{"formula": "BaPdGa", "sg": "Pbcm", "xc": "r2SCAN", "R(450 nm) [%]": 49, "R(550 nm) [%]": 58, "R(633 nm) [%]": 60, "R(650 nm) [%]": 60}